DFT-r2SCAN run on Ta2BTe2 (space group R-3m, No. 166) finished: unit-cell volume (hexagonal axes, Z = 3) = 319.3 Å³, volume per atom = 21.29 Å³
vdW-DF-cx run on ScB2N3 (space group Fmm2, No. 42) finished: unit cell volume = 232.7 Å³, number of atoms in the cell = 24, volume per atom = 9.698 Å³
r2SCANh run on Ag4(SO4)Te (space group P2_13, No. 198) finished: volume of the unit cell = 669.6 Å³, number of atoms in the cell = 40
DFT-r2SCAN run on BaSrTeO5 (space group Pnma, No. 62) finished: cell volume V (32 atoms) = 466.9 Å³
DFT-r2SCAN run on Y3Ir (space group Pnma, No. 62) finished: volume of the unit cell = 434.7 Å³, number of formula units Z = 4, volume per atom = 27.17 Å³
SevenNet-l3i5 (machine-learned potential) run on Pd3Cd (space group Pm-3m, No. 221) finished: volume of the conventional unit cell = 65.89 Å³, number of atoms in the cell = 4, volume per atom = 16.47 Å³
HISS run on Au3SnSb2 (space group Fmmm) finished: volume of the conventional unit cell = 554.7 Å³, number of atoms in the cell = 24
PET-OMat-S (machine-learned potential) run on Pb3HgS2Se2 (space group Cm, No. 8) finished: unit cell volume (16 atoms) = 543.0 Å³, volume per atom = 33.94 Å³
optB88-vdW run on LiScI4 (space group P2/m, No. 10) finished: unit cell volume = 210.5 Å³, number of atoms in the cell = 6
DFT-r2SCAN run on LaAlCO (space group P6_3mc, No. 186) finished: cell volume V (8 atoms) = 123.6 Å³
DFT-PBEsol run on Si8GeC3 (space group Pm, No. 6) finished: cell volume V (12 atoms) = 181.5 Å³
DFT-PBEsol run on CuGa3As2Se2 (space group P-4m2, No. 115) finished: cell volume V (Z = 1) = 177.0 Å³